Simulation summary

r²SCAN gives K2Cd2F7 (space group Cmmm) a calculated band gap in the semiconducting spin channel of 5.31 eV.

r2SCAN+U gives Pu2BrCl4 (space group R-3m) a calculated band gap in the semiconducting spin channel of 5.33 eV.